Within SCAN, Sr2SiGeH12 in R-3m is found to have a volume of the conventional unit cell (hexagonal axes) of 473.7 Å³ and a number of formula units Z of 3.
Within r2SCAN+rVV10, Zr3Ni3Sb4 in No. 220 is found to have a unit cell volume of 744.0 Å³ and a number of formula units Z of 4.
Within DFT (LDA), Ba2Ca4HfO8 in No. 139 is found to have a conventional cell volume of 487.8 Å³, a number of formula units Z of 2 and a volume per atom of 16.26 Å³.
Within HSE06+D3, antimony dioxide in No. 33 is found to have a unit cell volume (24 atoms) of 302.4 Å³.